Calculated properties

Within r2SCAN with HSE06 band edges, an O monovacancy in ordered Mg₀.₅Hg₀.₅O [R3̄m, rhombohedral] (remark: further charges may be stable) is found to have a number of unpaired electrons in the +2 charge state of 0.00, a number of unpaired electrons in the +1 charge state of 1 and a number of unpaired electrons in the 0 charge state of 0.00.
Within r2SCAN with HSE06 band edges, Nb on Sc's site in Sc11Nb3O24 [P1] (site 1a at 0.51 0.51 0.5) (remark: further charges may be stable) is found to have a number of unpaired electrons in the +2 charge state of 0.00 and a number of unpaired electrons in the +1 charge state of 1.